Formula, Method, E − E_initial [eV]
"Si: the Si(001) surface with 1 B and 2 Si added, structure ac90ab", PBEsol, -0.44
"configuration 492176 of the (+1 F, +3 O, +1 Si, −1 Hf) defect with charge −1 in m-HfO2", PBEsol, -2.45